* Sr3P2 [P-3m1]: PET-OMAD-S (machine-learned potential) formation energy -1.06 eV per atom; vs expt.: Sr3P2 (phase not stated): formation enthalpy -152 kcal/mol (298 K)
* AgPbSeF [P4/nmm], (101) surface plane, 11.2 Å film: r²SCAN surface energy 0.49 J/m²
* Cu2GeCl6 [R-3]: TM (remark: doubtful) hole mass (harmonic mean over directions) 4.272 m_e
* CuNbO3F [P-1], (001) surface plane, terminated by O over O and Cu, from the bulk band edges: HSE surface electron affinity 3.78 eV
* SrLaAlTiO6 [P4bm]: r²SCAN magnetic moment 0.00 μB per atom
* Au3Cu [Pmmn]: r²SCAN formation energy -0.01 eV per atom; vs expt.: Au3Cu (phase not stated): formation enthalpy -16.1 kJ/mol, or -0.0417 eV/atom (298 K)
* Cs2CdGe3S8 [P212121]: r²SCANh calculated band gap 3.49 eV; vs expt.: band gap 3.38 eV (orthorhombic)
* AgCrSnS3 [Cmcm]: r²SCAN mean Bader basin volume (Ag) 22.7 Å³, mean Bader basin volume (Cr) 9.9 Å³, mean Bader basin volume (Sn) 20.9 Å³, mean Bader basin volume (S) 24.4 Å³
* rhombohedral perovskite LaGaO3: r²SCAN thermal expansion at 300 K (a) 6.2 ppm/K, thermal expansion at 300 K (b) 6.2 ppm/K, thermal expansion at 300 K (c) 15.8 ppm/K; vs expt.: LaGaO3 (Pnma): linear thermal expansion coefficient 9 10⁻⁶/K (303 to 773 K); LaGaO3 (orthorhombic perovskite, Pnma): linear thermal expansion coefficient 10 10⁻⁶/K
* C12H20CuN12Na2O18 [P-1]: r²SCAN+rVV10 bulk modulus 32 GPa
* half-Heusler HfCoSb: r²SCAN largest shear thickness coupling k2 0.6 %, largest clamped film e31f 0.39 C/m², largest harvesting figure 0.71 GPa
* Ag2HgSiTe3Se [Cm]: r²SCAN and r²SCAN+rVV10 static dielectric constant 14.4
* La3Ru8B6 [Fmmm]: r²SCAN elastic constant (C44) 70.2 GPa, elastic constant (C55) 73.3 GPa, elastic constant (C66) 67.1 GPa
* MnAl2Te4 [I-42m], (101) surface plane, terminated by Te over Al: r²SCAN+rVV10 outer atoms move out from slab middle (Te) 0.11 Å
* BaCaSi [P4/nmm], conduction electrons: HSE06 with spin–orbit coupling Seebeck coefficient at 900 K (doping 1e+18 per cm³) -205 μV/K, Seebeck coefficient at 900 K (doping 1e+19 per cm³) -244 μV/K, Seebeck coefficient at 900 K (doping 1e+20 per cm³) -133 μV/K
* SrCoRhAs2 [I-4m2]: r²SCAN electrons per atom (filled shells, Co 3d) 7.9, band centre from the Fermi level (filled shells, Co 3d) -2.26 eV, electrons per atom (filled shells, Rh 4d) 8.4, band centre from the Fermi level (filled shells, Rh 4d) -3.17 eV, electrons per atom (filled shells, As 4s) 1.7, band centre from the Fermi level (filled shells, As 4s) -11.88 eV